First-principles data

## NaCl-type indium arsenide, under biaxial strain of +2% in the (001) plane, other dimensions fixed
r²SCAN results
lowest optical phonon at the zone centre (negative if imaginary): 83.79 cm⁻¹

## Cu2Pt3 (space group R-3m), external pressure of 12 GPa
PET-OMat-S (machine-learned potential) results
lowest optical phonon at the zone centre (negative if imaginary): 48.58 cm⁻¹

## AlGa2Ir2NiTi3 (space group Amm2)
GGA-PBEsol results
lowest optical phonon at the zone centre (negative if imaginary): 100.5 cm⁻¹

## Ba3SrGa4Si4 (space group P-6m2), -0.75% uniaxial strain along [0001]
GGA-PBEsol results
lowest optical phonon at the zone centre (negative if imaginary): 19.53 cm⁻¹

## CaCu2S3SeSi (space group Cm)
PET-MAD-S 1.6+D3(BJ) (machine-learned potential) results
lowest optical phonon at the zone centre (negative if imaginary): 57.29 cm⁻¹

## WInO4 (space group P21/c), -3.6% uniaxial strain along [100]
GGA-PBEsol results
lowest optical phonon at the zone centre (negative if imaginary): 82.57 cm⁻¹

## BiSb2ScSe2Te4 (space group Pm)
r2SCAN+D3(BJ) results
lowest optical phonon at the zone centre (negative if imaginary): 39.08 cm⁻¹

## In5N3Sb2 (space group R-3m), constrained to the In5N3As2 lattice
r²SCAN results
lowest optical phonon at the zone centre (negative if imaginary): 50.75 cm⁻¹

## Mg5O6Zn (space group P-6m2), external pressure of 4 GPa
GGA-PBEsol results
lowest optical phonon at the zone centre (negative if imaginary): 117.3 cm⁻¹
mean lattice thermal conductivity at 300 K: 32.44 W/(m K)
lattice thermal conductivity across the c axis at 300 K: 30.79 W/(m K)
lattice thermal conductivity along the c axis at 300 K: 35.73 W/(m K)
mean lattice thermal conductivity at 300 K with a single isotope of each element: 33.97 W/(m K)

## stannite Cu2CdSiTe4 (space group I-42m)
r²SCAN results
lowest optical phonon at the zone centre (negative if imaginary): 44.70 cm⁻¹

## ditungsten nitride (space group P63/mmc)
HSE results
lowest optical phonon at the zone centre (negative if imaginary): 56.59 cm⁻¹

## ScYZr (space group I4mm)
SevenNet-l3i5 (machine-learned potential) results
lowest optical phonon at the zone centre (negative if imaginary): 73.41 cm⁻¹

## CsKAuAs (space group Ama2)
GGA-PBEsol results
lowest optical phonon at the zone centre (negative if imaginary): 39.11 cm⁻¹

## Cu2Si (space group Fm-3m)
WC results
lowest optical phonon at the zone centre (negative if imaginary): 178.2 cm⁻¹

## SrLaPt2P2 (space group P-3m1)
r²SCAN results
lowest optical phonon at the zone centre (negative if imaginary): 65.77 cm⁻¹

## InGa2AlSb4 (space group Amm2)
GGA-PBEsol results
lowest optical phonon at the zone centre (negative if imaginary): 31.89 cm⁻¹

## SrZn2F6 (space group P-31m), +2% uniaxial strain along [1-100], other dimensions held
GGA-PBEsol results
lowest optical phonon at the zone centre (negative if imaginary): 97.56 cm⁻¹
mean electronic relative permittivity: 2.310
long-wavelength refractive index (mean over directions): 1.520

## Hf2PtSSe3Te2 (space group Cm), (001) in-plane biaxial strain of +3%
rVV10 results
lowest optical phonon at the zone centre (negative if imaginary): 41.11 cm⁻¹

## SrMg2Zr2O7 (space group Imm2)
r²SCAN results
lowest optical phonon at the zone centre (negative if imaginary): 22.60 cm⁻¹
mean electronic relative permittivity: 3.931
long-wavelength refractive index (mean over directions): 1.983

## Au2Pt3 (space group P-3m1)
GGA-PBEsol results
lowest optical phonon at the zone centre (negative if imaginary): 26.56 cm⁻¹

## Au2C2N2OS (space group Pm), (001) in-plane biaxial strain of +2%
PET-OMat-S+D3(BJ) (machine-learned potential) results
lowest optical phonon at the zone centre (negative if imaginary): 65.45 cm⁻¹

## Br5Cs2IZr (space group I4mm)
r²SCAN results
lowest optical phonon at the zone centre (negative if imaginary): 22.91 cm⁻¹
mean electronic relative permittivity: 3.321
long-wavelength refractive index (mean over directions): 1.822
birefringence (extraordinary less ordinary index): 0.036

## ordered Ga0.8Al0.2Sb (space group I-4)
r²SCAN results
lowest optical phonon at the zone centre (negative if imaginary): 72.46 cm⁻¹

## SrSi2-type barium disilicide, (111) in-plane biaxial strain of -2%
HSE results
lowest optical phonon at the zone centre (negative if imaginary): 58.38 cm⁻¹

## Li2InBr3 (space group P-4m2), at 4 GPa
r2SCAN+D3(BJ)-ATM results
lowest optical phonon at the zone centre (negative if imaginary): 31.97 cm⁻¹
mean electronic relative permittivity: 4.163
long-wavelength refractive index (mean over directions): 2.040
birefringence (extraordinary less ordinary index): -0.149

## VSn2Se6 (space group R-3)
rVV10 results
remark: not the ground state; doubtful
lowest optical phonon at the zone centre (negative if imaginary): -78.23 cm⁻¹

## AlGaPBi (space group Cc)
r²SCAN results
lowest optical phonon at the zone centre (negative if imaginary): 59.28 cm⁻¹

## MgNZr3 (space group Pmmm), (100) in-plane biaxial strain of -2.4%
HSE results
lowest optical phonon at the zone centre (negative if imaginary): 156.4 cm⁻¹

## BiCu2LaO2Se2 (space group P4mm), (100) in-plane biaxial strain of +1.5%
GGA-PBEsol results
lowest optical phonon at the zone centre (negative if imaginary): 43.30 cm⁻¹

## PbSnTe3Zn (space group Imm2)
GGA-PBEsol results
lowest optical phonon at the zone centre (negative if imaginary): -82.72 cm⁻¹

## ordered PbGe0.25Sn0.75 (space group Cmm2)
r²SCAN results
lowest optical phonon at the zone centre (negative if imaginary): 13.60 cm⁻¹

## RbHBrI (space group Pm), on the lattice of CsHBrI
r²SCAN results
lowest optical phonon at the zone centre (negative if imaginary): 20.27 cm⁻¹
mean electronic relative permittivity: 2.513
long-wavelength refractive index (mean over directions): 1.585